crystal, space group, system, functional, acoustic phonon contribution to electron resistivity (to the nearest 5%) [%], HSE06 electron DOS effective mass [m0]
CsLuO₂, "R3̄m, No. 166", carriers: electrons, "PBEsol, with HSE06's band energies", 0.0, 1.17